Calculated properties

Crystal  Space group  Case  Method  Remark  Result
CsPO3  No. 62  p-type transport  r2SCAN + spin-orbit coupling  The holes are so heavy that they may hop rather than move in bands, which the calculation assumes  largest ratio of power factor to scattering time at room temperature 8.6 ×10¹⁰ W/(m K² s); largest ratio of power factor to scattering time at 600 K 9.7 ×10¹⁰ W/(m K² s); largest ratio of power factor to scattering time at 900 K 8.8 ×10¹⁰ W/(m K² s)
Pd6CuAg2  C2/m  -  r2SCAN  -  C44 74.7 GPa; C55 43.1 GPa; C66 75.5 GPa; C15 22.5 GPa; C25 1.7 GPa; C35 -21.7 GPa
ZrNb2Pt  No. 40  -  r2SCAN  -  calculated band gap 0.00 eV
Ba3Al2Si4  No. 12  -  r2SCAN  metallic, and in good metals electrons carry most of the heat  K/G 1.31; longitudinal sound velocity vL 5.24 km s⁻¹; transverse sound velocity 3.22 km s⁻¹; vm 3.56 km s⁻¹; θD 354 K; minimum lattice thermal conductivity κ_min 0.73 W/(m·K)
Ba3SiO3(PO4)(OH)  No. 5  -  r2SCAN  -  electron DOS mass mde 0.82 m_0; conduction band effective density of states Nc at room temperature 1.9e+19 per cm³; energy separation to the next conduction band 0.23 eV; effective mass of a hole (m*h) 3.9 m_0; hole DOS effective mass 5.3 m_0; 300 K effective density of valence-band states NV 3.1e+20 per cm³
interface between lead(111) and yttrium fluoride (010)  -  -  r2SCAN+rVV10  -  interlayer distance at the interface 3.07 angstrom
La2AuGa2  C2/m  -  r2SCAN  -  shortest Ga–Ga bond length 2.52 angstrom; first-neighbor distance r(Au–Ga) 2.66 angstrom; first-neighbor distance r(La–Ga) 3.21 angstrom
Hf3TiFe4  No. 123  -  r2SCAN  -  volume 14.7 A^3/atom
Mg2Ni2Al  No. 71  -  r2SCAN  -  C11 169 GPa; C12 75.9 GPa; C13 72.2 GPa; C22 195 GPa; C23 53.2 GPa; C33 112 GPa
Na5Pr4Si4O16F  No. 82  point defect V_O, site 8g at 0.2 0.77 0.05  HSE06  further charges may be stable; 4f levels left out  transition level ε(+2/0) measured from the VBM 3.72 eV; transition level ε(+2/0) measured down from the CBM 2.52 eV
GaSiO3  No. 162  p-type transport  HSE06 + spin-orbit coupling  -  largest ratio of power factor to scattering time at room temperature 8.7 ×10¹⁰ W/(m K² s); largest ratio of power factor to scattering time at 600 K 28 ×10¹⁰ W/(m K² s); largest ratio of power factor to scattering time at 900 K 49 ×10¹⁰ W/(m K² s)
Hf3Ni4Sb2As2  No. 121  -  r2SCAN  -  modulus of rigidity 69.3 GPa; Young's modulus of elasticity 176 GPa; Poisson's ratio ν 0.27; ρ 9.51 g cm⁻³; bulk modulus 126 GPa; AU 0.01